Computed values

* FeZnTe2 (space group R3m): DFT-LDA (remark: not the ground state) magnetic moment 3.02 μB per formula unit
* Bi3AsSe3 (space group R3m): DFT (r2SCAN) magnetic moment 0.00 μB per formula unit
* L12 TiCo3 (space group Pm-3m): MVS (remark: doubtful) magnetic moment 2.80 μB per formula unit
* Li3YPt2 (space group P-3m1): DFT (r2SCAN) magnetic moment 0.00 μB per formula unit